At the r2SCAN level, Co2Ge3 in C2/c shows an elastic constant C11 of 238 GPa, an elastic constant C12 of 89.6 GPa, an elastic constant C13 of 120 GPa, an elastic constant C22 of 145 GPa, an elastic constant C23 of 105 GPa and an elastic constant C33 of 218 GPa.
According to r2SCAN, La2Ni3ZnSi4 in P-4m2 has an elastic constant C11 of 224 GPa, an elastic constant C12 of 54.5 GPa, an elastic constant C13 of 89.1 GPa, an elastic constant C33 of 191 GPa, an elastic constant C44 of 93.2 GPa and an elastic constant C66 of 53.6 GPa.
At the r2SCAN level, La2Pt2Ge in Immm shows an elastic constant C11 of 163 GPa, an elastic constant C12 of 68.5 GPa, an elastic constant C13 of 90.0 GPa, an elastic constant C22 of 169 GPa, an elastic constant C23 of 76.7 GPa and an elastic constant C33 of 147 GPa.
At the r2SCAN level, Zr8Ir in I4/mmm shows an elastic constant C11 of 116 GPa, an elastic constant C12 of 112 GPa, an elastic constant C13 of 86.4 GPa, an elastic constant C33 of 132 GPa, an elastic constant C44 of 40.8 GPa and an elastic constant C66 of 44.4 GPa.
At the r2SCAN level, La5Al2Bi in I4/mcm shows an elastic constant C11 of 68.9 GPa, an elastic constant C12 of 36.3 GPa, an elastic constant C13 of 36.6 GPa, an elastic constant C33 of 45.7 GPa, an elastic constant C44 of 25.4 GPa and an elastic constant C66 of 27.5 GPa.
At the r2SCAN level, Ta6Nb5 in C2/m shows an elastic constant C44 of 54.1 GPa, an elastic constant C55 of 55.1 GPa, an elastic constant C66 of 55.7 GPa, an elastic constant C15 of 0.6 GPa, an elastic constant C25 of -5.8 GPa and an elastic constant C35 of 6.5 GPa.
At the r2SCAN level, Cr2NiIr2 in C2/m shows an elastic constant C46 of 8.6 GPa.
At the r2SCAN level, YScAu4Ga2 in R-3m shows an elastic constant C11 of 140 GPa, an elastic constant C12 of 102 GPa, an elastic constant C13 of 96.4 GPa, an elastic constant C33 of 104 GPa, an elastic constant C44 of 12.6 GPa and an elastic constant C14 of -8.6 GPa.
According to r2SCAN, NdOF in Pnma has an elastic constant C11 of 163 GPa, an elastic constant C12 of 78.9 GPa, an elastic constant C13 of 106 GPa, an elastic constant C22 of 201 GPa, an elastic constant C23 of 116 GPa and an elastic constant C33 of 236 GPa.
According to r2SCAN+rVV10, Ga2Te2Se in Imm2 has an elastic constant C44 of 22.7 GPa, an elastic constant C55 of 23.1 GPa and an elastic constant C66 of 10.0 GPa.